Calculated properties

W2MoSe6 (space group P-6m2, No. 187) was studied in r²SCAN+rVV10, where its field gradient Vzz (W) equals -17.3 ×10²¹ V/m², its field gradient's asymmetry (W) equals 0.00, its field gradient Vzz (Mo) equals -7.09 ×10²¹ V/m², its field gradient's asymmetry (Mo) equals 0.00, its quadrupole coupling size (Mo) equals 3.77 MHz and its highest NQR line (Mo) equals 1.13 MHz.

C4H10ClF2N (space group P21/c) was studied in r²SCAN+rVV10, where its field gradient Vzz (N) equals -2.45 ×10²¹ V/m², its field gradient's asymmetry (N) equals 0.83, its quadrupole coupling size (N) equals 1.21 MHz, its highest NQR line (N) equals 1.16 MHz, its field gradient Vzz (Cl) equals -2.95 ×10²¹ V/m² and its field gradient's asymmetry (Cl) equals 0.71.

Within r²SCAN+rVV10, La4SiPS2 (space group P2/m, No. 10) is found to have a field gradient Vzz (Si) of 0.23 ×10²¹ V/m², a field gradient's asymmetry (Si) of 0.85, a field gradient Vzz (P) of 0.70 ×10²¹ V/m² and a field gradient's asymmetry (P) of 0.44.

ordered BiTe0.5S2.5 (space group Cmcm, No. 63) was studied in r²SCAN+rVV10, where its field gradient Vzz (Bi) equals -24.1 ×10²¹ V/m², its field gradient's asymmetry (Bi) equals 0.12, its quadrupole coupling size (Bi) equals 246 MHz, its highest NQR line (Bi) equals 40.9 MHz, its field gradient Vzz (Te) equals -23.0 ×10²¹ V/m² and its field gradient's asymmetry (Te) equals 0.42.